Mo2ReS5Te [Cm] by r²SCAN+D3(BJ) (remark: doubtful: the cell and its end members may not have kept one structure) -> enthalpy of mixing ΔH_mix from the Cm end members Mo3S5Te and Re3S5Te 9.733 meV per atom